{"formula": "Li3Zn5Al3", "sg": "P3m1", "case": "start: r²SCAN", "xc": "G0W0 from r2SCAN", "G0W0 quasiparticle lifetime of electrons 2 eV above the Fermi level [fs]": 11.1, "λ_IMFP of electrons at an energy of 2 eV (G0W0) [nm]": 9.7, "G0W0 hole lifetime at 2 eV [fs]": 6.2, "inelastic scattering length of holes at 2 eV in the G0W0 approximation [nm]": 5.0, "λ_IMFP of electrons at an energy of 5 eV (G0W0) [nm]": 2.3}